{"formula": "MgPt4In4", "sg": "No. 166", "xc": "PBE", "cell volume (hexagonal axes, Z = 3) [Å³]": 519.5, "volume per atom [Å³]": 19.24}
{"formula": "Ba3FeTa2O9", "sg": "No. 164", "xc": "SevenNet-l3i5 (machine-learned potential)", "cell volume [Å³]": 214.5, "number of atoms in the cell": 15}
{"formula": "Ge7Si3", "sg": "No. 160", "xc": "SevenNet-l3i5 (machine-learned potential)", "cell volume V (hexagonal axes) [Å³]": 678.6, "number of atoms in the cell": 30}
{"formula": "Sr2AgSb", "sg": "No. 225", "xc": "PBEsol", "conventional cell volume (16 atoms) [Å³]": 477.7}
{"formula": "CuAg2C3N3S3", "sg": "Cm", "xc": "HSE03", "cell volume [Å³]": 517.1, "number of formula units Z": 2, "volume per atom [Å³]": 21.55}
{"formula": "TaAl3", "sg": "Pm-3m", "xc": "rev-vdW-DF2", "volume of the conventional unit cell [Å³]": 63.39, "number of atoms in the cell": 4}
{"formula": "MgVO2", "sg": "No. 227", "xc": "r2SCAN", "unit cell volume [Å³]": 612.5, "number of formula units Z": 16, "volume per atom [Å³]": 9.570}
{"formula": "Y2MnPt3Si4", "sg": "No. 115", "xc": "PBEsol", "volume of the conventional unit cell (10 atoms) [Å³]": 164.0}
{"formula": "Cd3S2Se", "sg": "No. 186", "xc": "r2SCAN", "volume of the conventional unit cell (12 atoms) [Å³]": 319.7}
{"formula": "ZrTa", "sg": "No. 166", "xc": "PBEsol", "cell volume V (hexagonal axes, 6 atoms) [Å³]": 119.3}
{"formula": "Li2ClBr", "sg": "No. 115", "xc": "SevenNet-0 (machine-learned potential)", "volume of the conventional unit cell [Å³]": 94.15, "number of formula units Z": 1}
{"formula": "B2 FeRh", "sg": "No. 221", "xc": "PBEsol", "unit-cell volume (Z = 1) [Å³]": 26.03}
{"formula": "VCr5W2", "sg": "No. 5", "xc": "SevenNet-l3i5 (machine-learned potential)", "volume of the conventional unit cell [Å³]": 206.5, "number of atoms in the cell": 16, "volume per atom [Å³]": 12.91}
{"formula": "CaCu2InS4", "sg": "No. 121", "xc": "PBEsol", "unit cell volume (Z = 2) [Å³]": 307.1}
{"formula": "SnGeO4", "sg": "No. 65", "xc": "PBE", "volume of the unit cell [Å³]": 136.4, "number of formula units Z": 2}
{"formula": "(C6H16O2N2)(HI2O6)(IO3)", "sg": "No. 4", "xc": "r2SCAN+rVV10", "unit cell volume (78 atoms) [Å³]": 744.9}
{"formula": "VSnSe4", "sg": "No. 10", "xc": "rev-vdW-DF2", "volume of the unit cell [Å³]": 138.5, "number of atoms in the cell": 6}
{"formula": "WC-type ZrTe", "xc": "PBEsol", "unit-cell volume [Å³]": 46.66, "number of atoms in the cell": 2, "volume per atom [Å³]": 23.33}
{"formula": "delafossite CuInO2", "sg": "R-3m", "xc": "r2SCAN+rVV10", "conventional cell volume (hexagonal axes, Z = 3) [Å³]": 162.4}
{"formula": "Hf6C3N4", "sg": "No. 146", "xc": "r2SCAN", "cell volume V (hexagonal axes) [Å³]": 502.3, "number of formula units Z": 3}
{"formula": "HgBe3S3Se", "sg": "No. 160", "xc": "SCAN", "conventional cell volume (hexagonal axes, Z = 3) [Å³]": 419.8}
{"formula": "δ-WN", "xc": "PBEsol", "cell volume V [Å³]": 20.20, "number of atoms in the cell": 2, "volume per atom [Å³]": 10.10}
{"formula": "Ga3PBi2", "sg": "No. 44", "xc": "PBEsol", "cell volume V [Å³]": 327.2, "number of atoms in the cell": 12}
{"formula": "HfAu8", "sg": "No. 139", "xc": "PBEsol", "cell volume (Z = 2) [Å³]": 311.8}